crystal; space group; theory; result
SnSi2O6; C222; MACE-MPA-0 (machine-learned potential); "unit cell volume (Z = 2) 296.8 Å³; volume per atom 16.49 Å³"
NaMnGa2As; P4/nmm; r²SCAN; unit cell volume (Z = 2) 197.9 Å³
SnSi7; Amm2; CHGNet 0.3.0 (machine-learned potential); "unit cell volume 355.5 Å³; number of atoms in the cell 16"
HfV3O9; Cmc21; r2SCAN+U; "unit cell volume 718.1 Å³; number of formula units Z 4"